Simulation summary

compound, space group, system, method, cleavage energy Ecl [J m-2]
BiS3Sb, "Cm, no. 8", "two-dimensional structure, number of layers: 1", PBE+D3(BJ), 0.34
Bi2S3, "R-3m, no. 166", "two-dimensional structure, thickness of 2 layers", r²SCAN+D3(BJ), 0.31
GeO4Sn2Zn, "Pm, no. 6", "two-dimensional structure, number of layers: 1", rVV10, 0.39
InScSe3, "P3m1, no. 156", "two-dimensional structure, number of layers: 1", r²SCAN+D3(BJ), 0.38
TaZrS4, P2/m, "sheet, 1 layer", PBE+D3(BJ), 0.51
AsClTi, "P3m1, no. 156", "two-dimensional structure, thickness of 3 layers", r²SCAN+rVV10, 0.32
BiSbTe3, "R3m, no. 160", "two-dimensional structure, number of layers: 1", PET-MAD-S 1.6+D3(BJ) (machine-learned potential), 0.34
ordered W0.5Mo0.5Se2, "Pmmn, no. 59", "two-dimensional structure, thickness of 2 layers", PBE+D3(BJ), 0.59